Compound & Space group & System & Method & Calculated bandgap [eV] \\
\hline
LaAuO2 & Pnnm & +1.5% (010) biaxial strain & MN12-SX & 3.55 \\